Computed values

formula & symmetry & theory & result \\
\hline
Mg$_{2}$Ge (magnesium germanide) & #140 & DFT (PBEsol) & unit cell volume (Z = 4) 245.7 Å³ \\
HfTiO$_{4}$ (hafnium titanate) & #113 & r2SCAN meta-GGA & unit cell volume (12 atoms) 137.6 Å³ \\